## Co₃WP₆O₂₄ (P1, No. 1)
r2SCAN+U results
distance to the convex hull: 117 meV per atom
density of states at the Fermi level: 0.18 per eV per atom
band value of the electronic specific heat coefficient: 14.3 mJ/(mol K²)
crystal density: 3.47 g/cm³
Fermi-level density of states g(EF) in the presence of SOC: 0.18 per eV per atom

## melilite-type Eu₂P₃N₇
r2SCAN results
distance to the convex hull: 0.0 meV per atom
crystal binding energy relative to isolated atoms: 5.04 eV/atom
density of states at the Fermi level: 0.14 per eV per atom
band value of the electronic specific heat coefficient: 4.1 mJ/(mol K²)
crystal density: 5.80 g/cm³

## BiCe₂SbSe₂ (P4̄m2, No. 115)
r2SCAN+rVV10 results
distance to the convex hull: 0.0 meV per atom
crystal binding energy relative to isolated atoms: 4.84 eV/atom
density of states at the Fermi level: 0.18 per eV per atom
band value of the electronic specific heat coefficient: 2.52 mJ/(mol K²)
crystal density: 7.65 g/cm³
SOC-corrected formation energy: -1.593 eV/atom

## AgCsCl₃ (I4/mmm, No. 139)
r2SCAN+rVV10 results
distance to the convex hull: 0.0 meV per atom
crystal binding energy relative to isolated atoms: 2.99 eV/atom
density of states at the Fermi level: 0.18 per eV per atom
band value of the electronic specific heat coefficient: 2.15 mJ/(mol K²)
crystal density: 4.29 g/cm³

## InRhNiLa (Pmma, No. 51)
r2SCAN results
distance to the convex hull: 32 meV per atom
crystal binding energy relative to isolated atoms: 4.70 eV/atom
density of states at the Fermi level: 0.67 per eV per atom
band value of the electronic specific heat coefficient: 6.28 mJ/(mol K²)
crystal density: 8.48 g/cm³

## In₂NbHf (P4/mmm, No. 123)
r2SCAN results
distance to the convex hull: 30 meV per atom
crystal binding energy relative to isolated atoms: 4.57 eV/atom
density of states at the Fermi level: 0.44 per eV per atom
band value of the electronic specific heat coefficient: 4.16 mJ/(mol K²)
crystal density: 10.24 g/cm³
SOC-corrected formation energy: -0.173 eV/atom

## Eu₂KCl₆ (P3̄1m, No. 162)
r2SCAN+rVV10 results
distance to the convex hull: 37 meV per atom
crystal binding energy relative to isolated atoms: 4.09 eV/atom
density of states at the Fermi level: 1.04 per eV per atom
band value of the electronic specific heat coefficient: 22.05 mJ/(mol K²)
crystal density: 3.20 g/cm³

## WUC₂ (Pnma, No. 62)
r2SCAN results
distance to the convex hull: 0.0 meV per atom
crystal binding energy relative to isolated atoms: 7.54 eV/atom
density of states at the Fermi level: 0.56 per eV per atom
band value of the electronic specific heat coefficient: 5.28 mJ/(mol K²)
crystal density: 14.58 g/cm³
SOC-corrected formation energy: -0.414 eV/atom